r²SCAN run on delta-ZnAu2(CN)4 (space group C2/c) finished: average longitudinal optical (LO) phonon energy = 30 meV
r²SCAN run on InGeNbO6 (space group P4_2nm, tetragonal) finished: average longitudinal optical (LO) phonon energy = 83 meV
r²SCAN+rVV10 and r²SCAN run on ordered Ba0.5Ca0.5Te2 (space group P4/nbm, tetragonal) finished: average longitudinal optical (LO) phonon energy = 19 meV
r²SCAN run on Ag2CdSiSe2S2 (space group Fmm2, orthorhombic) finished: average longitudinal optical (LO) phonon energy = 26 meV
r²SCAN run on Li2In2GeS6 (space group Cc) finished: average longitudinal optical (LO) phonon energy = 34 meV
r²SCAN run on CaAgP (space group Pnma, orthorhombic) finished: average longitudinal optical (LO) phonon energy = 34 meV
r²SCAN run on BaSr2(PO4)2 (space group R-3m) finished: average longitudinal optical (LO) phonon energy = 47 meV
r²SCAN run on half-Heusler VCoSn finished: average longitudinal optical (LO) phonon energy = 40 meV
r²SCAN run on IrPSe (space group Pca2_1, orthorhombic) finished: average longitudinal optical (LO) phonon energy = 44 meV
r²SCAN+rVV10 and r²SCAN run on Ca5Sn2As6 (space group Pbam, orthorhombic) finished: average longitudinal optical (LO) phonon energy = 26 meV
r²SCAN run on ScAuGe (space group F-43m, cubic) finished: average longitudinal optical (LO) phonon energy = 27 meV
r²SCAN+rVV10 and r²SCAN run on BaY2S4 (space group Cmcm, orthorhombic) finished: average longitudinal optical (LO) phonon energy = 35 meV
r²SCAN run on boron monophosphide (space group R-3m, rhombohedral) finished: average longitudinal optical (LO) phonon energy = 82 meV
r²SCAN run on chalcopyrite copper aluminium disulphide (space group I-42d, tetragonal) finished: average longitudinal optical (LO) phonon energy = 54 meV
r²SCAN+rVV10 and r²SCAN run on ScPSe2S2 (space group P-1) finished: average longitudinal optical (LO) phonon energy = 35 meV
r²SCAN run on Ti3Pd4Sb4 (space group I-42m, tetragonal) finished: average longitudinal optical (LO) phonon energy = 29 meV